Simulation summary

r2SCAN+rVV10 predicts that Tl8BaSnTe6 (I4/m) has a volume of 34 Å³ per atom.